Computed values

Within LDA, Y4Si3 (I-43d, No. 220) is found to have a magnetic moment of 0.00 μB per formula unit.

Within GGA-PBE, La2Pd2Cd (P4/mbm) is found to have a magnetic moment of 0.00 μB per formula unit.

Ni2Mn8N9 (Cmmm, No. 65) was studied in r²SCAN (remark: the magnetic order is undecided), where its magnetic moment equals 0.85 μB per formula unit.

Within r²SCAN, BaSr8CaSi4Se8 (R-3m, No. 166) is found to have a magnetic moment of 0.00 μB per formula unit.

Within r2SCAN+U, NaLiCrO3 (Cc, No. 9) (remark: the magnetic order is undecided) is found to have a magnetic moment of 2.00 μB per formula unit.

Within r2SCAN+rVV10, EuZn2As2 (P-3m1, No. 164) (remark: the magnetic order is undecided) is found to have a magnetic moment of 6.99 μB per formula unit.

RuTa2S4 (Pnnm) was studied in r²SCAN, where its magnetic moment equals 0.00 μB per formula unit.

Na2HgSnS4 (I-42m, No. 121) was studied in r²SCAN, where its magnetic moment equals 0.00 μB per formula unit.

fct CoPt was studied in GGA-PBEsol, where its magnetic moment equals 2.17 μB per formula unit.

Sr4ON2 (Cmc21, No. 36) was studied in r2SCAN+rVV10, where its magnetic moment equals 0.00 μB per formula unit.

PtNi6 (R-3m, No. 166) was studied in GGA-PBEsol (remark: another spin order may be lower), where its magnetic moment equals 4.12 μB per formula unit.

NaLaSb2 (P4/nmm, No. 129) was studied in r2SCAN+rVV10, where its magnetic moment equals 0.00 μB per formula unit.

Li3Pt2Bi2 (I-42d) was studied in r2SCAN+rVV10, where its magnetic moment equals 0.00 μB per formula unit.

OsBi2 (I4/mcm, No. 140) was studied in r²SCAN, where its magnetic moment equals 0.00 μB per formula unit.

Cr3Rh3Ir2 (Immm, No. 71) was studied in r²SCAN, where its magnetic moment equals 1.95 μB per formula unit.

Within r²SCAN, CaGaN (P4/nmm, No. 129) is found to have a magnetic moment of 0.00 μB per formula unit.

FePt2Mn (C2/m) was studied in HISS (remark: doubtful: the cell isn't fully relaxed; another spin order may be lower), where its magnetic moment equals 8.55 μB per formula unit.

Within HSE, Rb3GdSc2O6 (I-42d, No. 122) (remark: the magnetic order is undecided) is found to have a magnetic moment of 7.00 μB per formula unit.

NaAuIn3Pb (Pmma, No. 51) was studied in r²SCAN, where its magnetic moment equals 0.00 μB per formula unit.

ScNiPtAl (F-43m, No. 216) was studied in r²SCAN, where its magnetic moment equals 0.00 μB per formula unit.

Within r²SCAN, K2SiAs2 (Ibam, No. 72) is found to have a magnetic moment of 0.00 μB per formula unit.

Within r2SCAN+rVV10, Co2Sn3Te3 (R32) is found to have a magnetic moment of 0.00 μB per formula unit.

CuZr2O5 (P212121, No. 19) was studied in r²SCAN, where its magnetic moment equals 0.00 μB per formula unit.

Within r²SCAN, Li4ZnIrO6 (C2) is found to have a magnetic moment of 0.00 μB per formula unit.